Q: What does r2SCAN meta-GGA give for YbRhH3 (Pm-3m) (wavelength: 633, thickness: 10)?
A: The redness a* is 12, the yellowness b* is 53, the chroma C* is 54, the share of sunlight that a flat surface absorbs is 31 %, the transmittance of daylight through a film 10 nm thick is 78 % and the width of the hyperbolic range of photon energy is 0.00 eV.

Q: What does r2SCAN meta-GGA give for tetragonal BKRh2Zn2 (P4/mmm)?
A: The shear modulus is 57 GPa and the Young's modulus is 137 GPa.

When unstrained BN (zinc blende, F-43m) is measured, the transverse speed of sound is 11200 m/s (orientational average, inelastic X-ray scattering). When unstrained BN (zincblende, F-43m) is measured, the longitudinal speed of sound is 16420 m/s (orientational average, from measured elastic moduli) and the Debye temperature is 1700 K (derived from infrared spectrum, infrared spectroscopy).
Task: estimate the GGA-PBEsol result for c-boron nitride (+1.2% uniaxial deformation along [001]).
Answer: longitudinal speed of sound in a polycrystal 15.94 km/s, transverse speed of sound in a polycrystal 10.48 km/s and elastic Debye temperature 1890 K

Q: What does GLLB-SC give for cubic AgCl6Cs2Y (Fm-3m) (in the Cs2AgSbCl6 lattice)?
A: The calculated smallest direct gap is 6.958 eV.

Q: What does HSE06@PBE give for trigonal MgSe2Zn (P3m1) ((0001) biaxial strain, ε = -1%)?
A: The calculated smallest direct gap is 2.679 eV.

Q: What does r2SCAN meta-GGA give for tetragonal Co2Sc2Sn (P4/mbm) (spin-unpolarized)?
A: The bulk modulus is 113 GPa.

Q: What does r2SCAN+U give for orthorhombic CuF4Ni (Cmmm)?
A: The density is 4.78 g/cm³ and the energy above competing phases is 40 meV/atom.

Q: What does r2SCAN+D4 give for cubic AcHO (F-43m)?
A: The volume is 17 Å³ per atom.

Q: What does GGA-PBE give for cubic H6LiNaSi (F-43m) (+0.5% uniaxial deformation along [111]) (remark: doubtful)?
A: The lowest optical phonon at the zone centre (negative if imaginary) is -67.49 cm⁻¹.

Q: What does r2SCAN meta-GGA give for O3-type NaS2V?
A: The density is 3.19 g/cm³, the energy above competing phases is -55 meV/atom and the cohesive energy is 4.24 eV/atom.

Q: What does r2SCAN meta-GGA give for rhombohedral K7Nb6O21Sb (R-3m) (spin-unpolarized)?
A: The formation energy is -2.6 eV per atom.

Task: estimate the crystal optics for second-harmonic generation (r2SCAN+rVV10's bands, shifted to HSE06's gap) result for rhombohedral BeCl3Li3Te (R3m) (wavelength: 1064).
Answer: birefringence at 1064 nm 0.065 and shortest phase-matched harmonic 433 nm